Calculated properties

## Cl2V (#12)
HSE06+D3(BJ) results
average volume per atom: 21 A^3/atom

## AgInSeTe (#1), P1 order with 58% unlike pairs
MACE-MPA-0 (machine-learned potential) results
average volume per atom: 32 A^3/atom

## LiRhSe2 (#164)
PBEsol results
average volume per atom: 17 A^3/atom

## AmNaO6SrW (#8)
r2SCAN results
average volume per atom: 13 A^3/atom

## LaH2At (Pmmn)
r2SCAN results
average volume per atom: 20 A^3/atom

## CuInSSe (#24), 1 + 1 superlattice
N12 results
average volume per atom: 22 A^3/atom

## Ba2FeCu3Ga10 (Cm), at 2.5 GPa
PBEsol results
average volume per atom: 18 A^3/atom

## PtSc3 (#63)
PET-OMat-S (machine-learned potential) results
average volume per atom: 22 A^3/atom

## CdCu2S2Se2Zr (#42)
HSE06 results
average volume per atom: 23 A^3/atom

## MoO6Sr2Ti (#47)
r2SCAN+U results
average volume per atom: 12 A^3/atom

## BiCrPaO6 (P-31c)
r2SCAN results
average volume per atom: 14 A^3/atom

## AlCdInSe3Te (#1)
r2SCAN results
average volume per atom: 29 A^3/atom

## Cr5Si (#65)
r2SCAN results
average volume per atom: 12 A^3/atom

## B8HgTi5 (#187)
r2SCAN results
average volume per atom: 10 A^3/atom

## Ir36Zn21Al12Si3H (Cm), no spin
r2SCAN results
average volume per atom: 13 A^3/atom

## Ga4O5 (Pnma)
r2SCAN results
average volume per atom: 14 A^3/atom